First-principles data

## Tm2In3 [No. 83]
Meep, on r²SCAN results
extinction ratio of the wire-grid polariser at a wavelength of 193 nm: 11.2 dB
wire grid polarizer transmission (193 nm): 28 %

## In3GaN4 [No. 31], gap: G0W0, wavelength: 193, period: 100, width: 30, height: 150
Meep, on r²SCAN with the gap of G0W0 from r²SCAN results
extinction ratio of the wire-grid polariser at a wavelength of 193 nm: 45.4 dB
wire grid polarizer transmission (193 nm): 27 %

## fluorite-type PtGa2
Meep, on r²SCAN results
extinction ratio of the wire-grid polariser at a wavelength of 193 nm: 19.2 dB
wire grid polarizer transmission (193 nm): 27 %

## CdZn2S3 [No. 9]
Meep, on r²SCAN with the gap of HSE06 results
extinction ratio of the wire-grid polariser at a wavelength of 193 nm: 34.6 dB
wire grid polarizer transmission (193 nm): 12 %